Computed values

YVSe<sub>4</sub> (space group I4<sub>1</sub>/a, #88) / PBE0-1/3+SOC / conventional cell volume (Z = 4): 595.3 Å³
Co3Ge (space group Pm-3m) / LAK / cell volume V (Z = 1): 50.51 Å³
VB<sub>4</sub> (space group Immm, #71) / PET-OMat-S (machine-learned potential) / unit cell volume (10 atoms): 78.92 Å³ / volume per atom: 7.892 Å³
TiSiO<sub>4</sub> (space group P-3m1, #164) / SevenNet-l3i5 (machine-learned potential) / unit cell volume: 247.4 Å³ / number of formula units Z: 2
In<sub>5</sub>GaN<sub>3</sub>As<sub>3</sub> (space group P3m1, #156) / MACE-MPA-0 (machine-learned potential) / unit cell volume: 210.5 Å³ / number of atoms in the cell: 12
YGaCO (space group R-3m, #166) / r2SCAN / unit cell volume (hexagonal axes, 24 atoms): 327.6 Å³
In2Ga2PAs3 (space group P3m1) / CAM-B3LYP / unit cell volume: 199.4 Å³ / number of formula units Z: 1 / volume per atom: 24.92 Å³
Ba<sub>2</sub>Cu<sub>3</sub>Al (space group Cm, #8) / PBEsol / cell volume V (12 atoms): 290.0 Å³
Ga<sub>3</sub>Te<sub>2</sub>Se (space group C2/m, #12) / PBE+D3(BJ) / conventional cell volume: 675.3 Å³ / number of formula units Z: 4 / volume per atom: 28.14 Å³
As<sub>3</sub>AlB<sub>2</sub>N<sub>6</sub> (space group Amm2, #38) / rev-vdW-DF2 / unit cell volume (Z = 2): 282.4 Å³ / volume per atom: 11.77 Å³
Ag<sub>2</sub>Cu<sub>2</sub>TiSe<sub>4</sub> (space group I-42m, #121) / PBEsol / cell volume: 387.3 Å³ / number of atoms in the cell: 18
In<sub>2</sub>GaAlP<sub>4</sub> (space group I-42m, #121) / LDA / volume of the conventional unit cell (16 atoms): 359.3 Å³ / volume per atom: 22.46 Å³
CeCr<sub>2</sub>Si<sub>2</sub>C (space group P4/mmm, #123) / r2SCAN / volume of the conventional unit cell (6 atoms): 85.62 Å³
Be<sub>4</sub>PTe<sub>2</sub>I (space group I-42m, #121) / r2SCAN+rVV10 / unit cell volume (16 atoms): 336.8 Å³
KSbS2 (space group C2/c) / PBEsol / volume of the conventional unit cell (16 atoms): 458.3 Å³
L12 Pt<sub>3</sub>Ni (space group Pm-3m, #221) / LDA / cell volume V: 55.03 Å³ / number of formula units Z: 1
WMoCSi (space group Pmm2) / PBEsol / unit-cell volume (Z = 1): 50.74 Å³
HfTiN2O (space group I4mm) / AM05 / conventional cell volume: 155.0 Å³ / number of formula units Z: 2 / volume per atom: 15.50 Å³
La3Al15Ge5O37 (space group Cc) / r2SCAN+D3(BJ) (remark: doubtful: the cell isn't fully relaxed) / unit cell volume: 2434 Å³ / number of formula units Z: 4
MgCd<sub>4</sub>S<sub>2</sub>Se<sub>3</sub> (space group Imm2, #44) / LDA / volume of the conventional unit cell: 517.3 Å³ / number of formula units Z: 2 / volume per atom: 25.87 Å³
GeTi<sub>3</sub>O<sub>8</sub> (space group Pmmm, #47) / PET-OMAD-S (machine-learned potential) / volume of the unit cell: 121.3 Å³ / number of formula units Z: 1
Cr (space group Im-3m, #229) / AM05 / volume of the conventional unit cell: 22.27 Å³ / number of atoms in the cell: 2
LiYMgTe<sub>3</sub> (space group P6<sub>3</sub>22, #182) / r2SCAN+rVV10 / unit-cell volume (Z = 2): 332.6 Å³ / volume per atom: 27.72 Å³
Ce4Cu4O4TeS3 (space group I4mm) / SevenNet-0 (machine-learned potential) / cell volume V: 539.4 Å³ / number of atoms in the cell: 32